Simulation summary

1. TaNbAl6 (P4/mmm): r²SCAN real part ε_1 of the complex permittivity for 633 nm light 20, optical dielectric constant (imaginary part, 633 nm) 32
2. ScHfAs2 (I41/amd): r²SCAN real part ε_1 of the complex permittivity for 633 nm light 6.5, optical dielectric constant (imaginary part, 633 nm) 8.4
3. Y6Sb5Te (C2/m): r²SCAN+rVV10 real part ε_1 of the complex permittivity for 633 nm light 11, optical dielectric constant (imaginary part, 633 nm) 11
4. Pd9Al2Bi (P4/mmm): r²SCAN real part ε_1 of the complex permittivity for 633 nm light -5.5, optical dielectric constant (imaginary part, 633 nm) 32
5. Ca4Pt2Ag (R-3m): r²SCAN real part ε_1 of the complex permittivity for 633 nm light -6.5, optical dielectric constant (imaginary part, 633 nm) 18
6. CaLaIrGe2 (C2/m): r²SCAN real part ε_1 of the complex permittivity for 633 nm light 4.8, optical dielectric constant (imaginary part, 633 nm) 15
7. Zr3RhPd2Al3 (P-62m): r²SCAN real part ε_1 of the complex permittivity for 633 nm light -2.0, optical dielectric constant (imaginary part, 633 nm) 25
8. ScMgZr (P4/nmm): r²SCAN real part ε_1 of the complex permittivity for 633 nm light -8.3, optical dielectric constant (imaginary part, 633 nm) 19
9. Y2ZnSi2 (C2/m): r²SCAN real part ε_1 of the complex permittivity for 633 nm light 7.1, optical dielectric constant (imaginary part, 633 nm) 16
10. PuGa6 (P4/nbm): r²SCAN real part ε_1 of the complex permittivity for 633 nm light 4.5, optical dielectric constant (imaginary part, 633 nm) 30
11. Hf3RhPd2Ga3 (P-6): r²SCAN real part ε_1 of the complex permittivity for 633 nm light 11, optical dielectric constant (imaginary part, 633 nm) 26
12. GeTeSe (P21/m): r²SCAN+rVV10 real part ε_1 of the complex permittivity for 633 nm light 2.8, optical dielectric constant (imaginary part, 633 nm) 21
13. Sr2YPt4Zn3 (P-4m2): r²SCAN real part ε_1 of the complex permittivity for 633 nm light -5.0, optical dielectric constant (imaginary part, 633 nm) 16
14. ScAlSi2 (I-4m2): r²SCAN real part ε_1 of the complex permittivity for 633 nm light 2.3, optical dielectric constant (imaginary part, 633 nm) 40
15. Hf3Ti2Sn3 (P63/mcm): r²SCAN real part ε_1 of the complex permittivity for 633 nm light 5.0, optical dielectric constant (imaginary part, 633 nm) 26
16. Mo2TeSe2S (P3m1): r²SCAN+rVV10 real part ε_1 of the complex permittivity for 633 nm light 18, optical dielectric constant (imaginary part, 633 nm) 9.3